We ran PET-OMat-S+D3(BJ) (machine-learned potential) on Cd$_{4}$SeTe$_{3}$ in #8 and found that its unit cell volume is 530.3 Å³ and its number of atoms in the cell is 16.